r²SCAN gives ZrTi3Mo2 in Cmmm a magnetic moment of 1.94 μB/formula unit.
GGA-PBE predicts that LiYbH3 in Pm-3m has a magnetic moment of 0.00 μB/formula unit.
HSEsol gives Cs₂ZnBrCl₃ in P2₁/m, No. 11 a magnetic moment of 0.00 μB/formula unit.
MS2 gives Cs2CuCl4 in Pnma (remark: in its own antiferromagnetic order) a magnetic moment of 0.00 μB/formula unit.
r²SCAN predicts that LiAc2TcO6 in P21/c has a magnetic moment of 0.00 μB/formula unit.
r²SCAN gives Ti₇Nb₈AgC₁₆ in P1̄, No. 2 a magnetic moment of 0.00 μB/formula unit.
r²SCAN gives Ti₄WGe₅Sb₅ in Fmmm, No. 69 a magnetic moment of 0.00 μB/formula unit.
r²SCAN predicts that CeMn7Pt24 in Pm-3m has a magnetic moment of 32.68 μB/formula unit.
GGA-PBEsol gives LaMnTiSn₂ in I4̄m2, No. 119 (remark: doubtful; another spin order may be lower) a magnetic moment of 1.91 μB/formula unit.
r²SCAN predicts that Li₃Sc₃Ni₂Pb₃ in P3m1, No. 156 has a magnetic moment of 0.00 μB/formula unit.
GGA-PBE predicts that Fe₃IrNi₂B₆ in Amm2, No. 38 (remark: another spin order may be lower) has a magnetic moment of 2.61 μB/formula unit.
r2SCAN+D4 gives WTe2 in Pnma a magnetic moment of 0.00 μB/formula unit.
r²SCAN predicts that Rb₂MnV₂O₇ in P4̄2₁m, No. 113 (remark: another spin order may be lower) has a magnetic moment of 4.99 μB/formula unit.
r²SCAN predicts that CsScS₂ in P6₃/mmc, No. 194 has a magnetic moment of 0.00 μB/formula unit.
r2SCAN+rVV10 gives ZnGa2SiSb4 in I-42m a magnetic moment of 0.00 μB/formula unit.
r²SCAN predicts that WFeP in Pnma (remark: the magnetic order is undecided) has a magnetic moment of 0.00 μB/formula unit.
r²SCAN gives Sr2P6O17 in P21 a magnetic moment of 0.00 μB/formula unit.
MGGAC gives AcFeO₆Cl in P312, No. 149 (remark: another spin order may be lower) a magnetic moment of 2.00 μB/formula unit.
PBEsol+U gives GdSeF in P4/nmm, No. 129 (remark: other calculations of this phase find no net moment) a magnetic moment of 7.00 μB/formula unit.
r2SCAN+rVV10 predicts that Tl3Ce3HfS8 in R-3m has a magnetic moment of 0.00 μB/formula unit.
LAK gives MgTaCo₂ in Fm3̄m, No. 225 (remark: other calculations of this phase find no net moment) a magnetic moment of 0.94 μB/formula unit.
r2SCAN+rVV10 predicts that CsZr₄N₅ in P6̄m2, No. 187 has a magnetic moment of 0.00 μB/formula unit.
r²SCAN gives NiTaO₄ in P2/c, No. 13 (remark: the magnetic order is undecided) a magnetic moment of 1.00 μB/formula unit.
r²SCAN gives Ni₃TeSe in P2₁/m, No. 11 a magnetic moment of 0.00 μB/formula unit.
r²SCAN predicts that FeGaGe2 in Cmmm has a magnetic moment of 0.00 μB/formula unit.
GGA-PBEsol predicts that Cr₈Co in I4/mmm, No. 139 (remark: other calculations of this phase find no net moment) has a magnetic moment of 2.27 μB/formula unit.
RPBE gives MnRu₃ in Cmmm, No. 65 (remark: another spin order may be lower) a magnetic moment of 4.19 μB/formula unit.
r²SCAN predicts that Nb₅Te₄ in I4/m, No. 87 has a magnetic moment of 0.00 μB/formula unit.
GGA-PBEsol predicts that TiVO4 in I-4m2 has a magnetic moment of 0.96 μB/formula unit.
r²SCAN gives ScAl2CON in R3m a magnetic moment of 0.00 μB/formula unit.
GGA-PBE predicts that Fe2NiP in I-4 has a magnetic moment of 3.78 μB/formula unit.
DFT-LDA gives FePd₃Cu in Cmcm, No. 63 a magnetic moment of 3.92 μB/formula unit.